Computed values

rhombohedral InGa2AlSb4 [R3m]
functional: DFT (LDA)
remark: without LO-TO splitting
highest phonon wavenumber at q = 0 (without LO–TO splitting): 323 1/cm

CuBS2 [I-42d]
functional: DFT-r2SCAN
shortest B–S distance: 1.95 Å
shortest Cu–S distance: 2.26 Å

monoclinic C14H24Si2 [C2/m]
functional: r2SCAN+rVV10
remark: doubtful
electron band mass: 2.30 m₀

orthorhombic AgScZrSe4 [Imma]
functional: r2SCAN+rVV10
electron band mass: 0.33 m₀